First-principles data

With HSE06 hybrid DFT, we obtain for Mg₃ZnSe₄ (Pmn2₁) a unit cell volume of 409.3 Å³ and a number of atoms in the cell of 16.